| compound | symmetry | system | theory | scalar surface stress ½ Tr f (positive if tensile) [N/m] |
|---|---|---|---|---|
| Mg₂CoIr₅B₂ | P4/mbm | (110) face, half a layer of Co termination above MgIr₂ | r²SCAN | 2.3 |